Computed values

Q: What does r²SCAN give for the silver plutonium fluoride Ag6PuF12 (R-3, no. 148)?
A: The volume of the conventional unit cell (hexagonal axes) is 901.7 Å³ and the number of atoms in the cell is 57.